First-principles data

compound & space group & method & conduction band edge spin splitting (HSE06+G0W0 with SOC) [eV] & G0W0(HSE06) quasiparticle gap including SOC [eV] & E(lowest empty d) − E_CBM (G₀W₀/HSE06 + SOC) [eV] \\
\hline
V2O3 & C2/c & spin-polarised G0W0 from HSE06 (with PBEsol+U's spin-orbit coupling added) & 0.00 & 2.25 & 0.00 \\